DFT results

Q: What does r2SCAN give for orthorhombic V-W-Mo compound V5WMo6 [Immm, No. 71]?
A: The 11 component of the elastic stiffness tensor in Voigt notation is 355 GPa, the 12 component of the elastic stiffness tensor in Voigt notation is 160 GPa, the 13 component of the elastic stiffness tensor in Voigt notation is 229 GPa, the 22 component of the elastic stiffness tensor in Voigt notation is 430 GPa, the 23 component of the elastic stiffness tensor in Voigt notation is 160 GPa and the 33 component of the elastic stiffness tensor in Voigt notation is 355 GPa.

Task: estimate the r2SCAN result for AgGaAl2 [R-3m].
Answer: 11 component of the elastic stiffness tensor in Voigt notation 114 GPa, 12 component of the elastic stiffness tensor in Voigt notation 54.2 GPa, 13 component of the elastic stiffness tensor in Voigt notation 86.8 GPa, 33 component of the elastic stiffness tensor in Voigt notation 135 GPa, 44 component of the elastic stiffness tensor in Voigt notation 54.0 GPa and 14 component of the elastic stiffness tensor in Voigt notation -10.1 GPa

Task: estimate the r2SCAN result for orthorhombic Sr-Ir-Ga compound SrIr2Ga5 [Immm, No. 71].
Answer: 44 component of the elastic stiffness tensor in Voigt notation 34.6 GPa, 55 component of the elastic stiffness tensor in Voigt notation 33.1 GPa and 66 component of the elastic stiffness tensor in Voigt notation 49.2 GPa

Q: What does r2SCAN give for Rh2Pd4Pt5 [C2/m]?
A: The 11 component of the elastic stiffness tensor in Voigt notation is 334 GPa, the 12 component of the elastic stiffness tensor in Voigt notation is 190 GPa, the 13 component of the elastic stiffness tensor in Voigt notation is 150 GPa, the 22 component of the elastic stiffness tensor in Voigt notation is 284 GPa, the 23 component of the elastic stiffness tensor in Voigt notation is 195 GPa and the 33 component of the elastic stiffness tensor in Voigt notation is 323 GPa.

Q: What does r2SCAN+rVV10 give for triclinic BaSiAs3 [P1, No. 1]?
A: The 24 component of the elastic stiffness tensor in Voigt notation is 6.8 GPa, the 25 component of the elastic stiffness tensor in Voigt notation is 2.8 GPa, the 26 component of the elastic stiffness tensor in Voigt notation is -4.2 GPa, the 34 component of the elastic stiffness tensor in Voigt notation is 2.6 GPa, the 35 component of the elastic stiffness tensor in Voigt notation is -1.4 GPa and the 36 component of the elastic stiffness tensor in Voigt notation is -1.0 GPa.

Q: What does r2SCAN give for tetragonal Mg-Cu-Ag compound Mg5CuAg4 [P4/mmm, No. 123]?
A: The 11 component of the elastic stiffness tensor in Voigt notation is 93.5 GPa, the 12 component of the elastic stiffness tensor in Voigt notation is 59.7 GPa, the 13 component of the elastic stiffness tensor in Voigt notation is 62.9 GPa, the 33 component of the elastic stiffness tensor in Voigt notation is 91.4 GPa, the 44 component of the elastic stiffness tensor in Voigt notation is 57.0 GPa and the 66 component of the elastic stiffness tensor in Voigt notation is 57.0 GPa.

Task: estimate the r2SCAN+rVV10 result for monoclinic Ba-Sr-Ni compound Ba3SrNi [Cc, No. 9].
Answer: 46 component of the elastic stiffness tensor in Voigt notation 0.1 GPa

Q: What does r2SCAN+rVV10 give for monoclinic KSe3 (potassium selenide) [C2, No. 5]?
A: The 46 component of the elastic stiffness tensor in Voigt notation is -1.3 GPa.